Calculated properties

crystal  space group  system  method  result  measured
W3MoS8  P-6m2  -  r2SCAN+rVV10  V(300 K) 18.25 Å3/atom; density ρ at T = 300 K 6.85 g cm⁻³; bulk modulus without zero-point or thermal effects 41 GPa; bulk modulus B at 0 K 40 GPa; bulk modulus B at 300 K 38 GPa; heat capacity C_p at 300 K 253 J/(mol K)  -
L12 Pd₃Sn  -  -  PBEsol  average linear thermal expansion coefficient at 300 K 12.03 ppm/°C; thermodynamic Grüneisen parameter γ_th at 300 K 2.551; isobaric heat capacity at 300 K 98.76 J/(mol K); entropy at 298.15 K 151.20 J/(mol K)  linear thermal expansion coefficient = 12.8 10⁻⁶/K (293 K)
Rh4Sb3Te5  R3  -  r2SCAN  convex hull distance ΔE_hull 15 meV per atom; energy of cohesion 3.92 eV/atom; density of states at the Fermi energy 0.38 per eV per atom; unenhanced Sommerfeld coefficient γ 10.8 mJ/(mol K²); calculated density 8.71 g cm⁻³; formation enthalpy with spin-orbit coupling -0.511 eV/atom  -
Ti6SnSb  Amm2  -  r2SCAN  convex hull distance ΔE_hull 10 meV per atom; energy of cohesion 4.62 eV/atom; density of states at the Fermi energy 0.55 per eV per atom; unenhanced Sommerfeld coefficient γ 10.32 mJ/(mol K²); calculated density 6.14 g cm⁻³; formation enthalpy with spin-orbit coupling -0.383 eV/atom  -
Ti₄C₅  I4/m  -  PBEsol+DMFT  coefficient of the T-linear term in the electronic heat capacity 7.983 mJ/(mol K²)  -
CaCo4In6  I-42m  (001) surface, 4.8 Å film  PBEsol+DMFT  coefficient of the T-linear term in the electronic heat capacity 61.70 mJ/(mol K²)  -
Co₃AgAl₄  P3m1  -  PBEsol+DMFT  coefficient of the T-linear term in the electronic heat capacity 53.856 mJ/(mol K²)  -
Zr₄Bi₂AsP  P3̄m1  -  r2SCAN  convex hull distance ΔE_hull 2 meV per atom; energy of cohesion 5.24 eV/atom; density of states at the Fermi energy 0.28 per eV per atom; unenhanced Sommerfeld coefficient γ 5.20 mJ/(mol K²); calculated density 8.18 g cm⁻³; formation enthalpy with spin-orbit coupling -1.031 eV/atom  -
Mg₁₅Si  P6̄m2  -  r2SCAN  convex hull distance ΔE_hull 68 meV per atom; energy of cohesion 1.87 eV/atom; density of states at the Fermi energy 0.42 per eV per atom; unenhanced Sommerfeld coefficient γ 15.7 mJ/(mol K²); calculated density 1.87 g cm⁻³  -
AgSb₂Se₄  C2/m  -  r2SCAN+rVV10  convex hull distance ΔE_hull 35 meV per atom; energy of cohesion 3.00 eV/atom; density of states at the Fermi energy 0.35 per eV per atom; unenhanced Sommerfeld coefficient γ 5.74 mJ/(mol K²); calculated density 6.16 g cm⁻³; formation enthalpy with spin-orbit coupling -0.195 eV/atom  -
W2Ni  I4/mcm  -  PBEsol+DMFT  coefficient of the T-linear term in the electronic heat capacity 8.589 mJ/(mol K²)  -
ThReCl  P3̄m1  -  r2SCAN+rVV10  convex hull distance ΔE_hull 0.0 meV per atom; energy of cohesion 6.35 eV/atom; density of states at the Fermi energy 0.52 per eV per atom; unenhanced Sommerfeld coefficient γ 3.66 mJ/(mol K²); calculated density 9.52 g cm⁻³; formation enthalpy with spin-orbit coupling -1.113 eV/atom  -
La3Fe2Sn7  Cmmm  -  r2SCAN  convex hull distance ΔE_hull 74 meV per atom; energy of cohesion 4.14 eV/atom; density of states at the Fermi energy 0.55 per eV per atom; unenhanced Sommerfeld coefficient γ 15.5 mJ/(mol K²); calculated density 7.34 g cm⁻³; formation enthalpy with spin-orbit coupling -0.483 eV/atom  -
PdTe₂Se₄  Cmmm  -  r2SCAN+rVV10  convex hull distance ΔE_hull 112 meV per atom; energy of cohesion 2.93 eV/atom; density of states at the Fermi energy 0.49 per eV per atom; unenhanced Sommerfeld coefficient γ 7.98 mJ/(mol K²); calculated density 5.97 g cm⁻³; formation enthalpy with spin-orbit coupling -0.036 eV/atom  -
β-diniobium carbide (Nb2C)  P3̄1m  (101̄0) facet, 6.2 Å film  PBEsol+DMFT  coefficient of the T-linear term in the electronic heat capacity 2.685 mJ/(mol K²)  -
La2MgPdO6  R-3  -  r2SCAN  50 K vibrational entropy 17 J/(mol K); 100 K vibrational entropy 59 J/(mol K); 200 K vibrational entropy 144 J/(mol K); 298 K vibrational entropy 216 J/(mol K); 600 K vibrational entropy 369 J/(mol K); 1000 K vibrational entropy 491 J/(mol K)  -